[r2SCAN meta-GGA] orthorhombic Ba1 Cu2 S4 Ti1 (I222): dNN(Cu–S) = 2.17 Å, dNN(Ti–S) = 2.28 Å, dNN(Ba–S) = 3.28 Å